Formula  Space group  Theory  Result
Si5C  I-4m2, no. 119  vdW-DF3-opt2  volume of the unit cell 199.3 Å³; number of formula units Z 2
rock-salt indium(II) selenide  -  PET-OMAD-S (machine-learned potential)  volume of the unit cell (Z = 4) 196.2 Å³
Ba4Al  I4/m, no. 87  r2SCAN  volume of the unit cell 526.3 Å³; number of formula units Z 2
Ba4Ru3O10  Cmce  r2SCAN  volume of the unit cell (68 atoms) 1005 Å³; volume per atom 14.78 Å³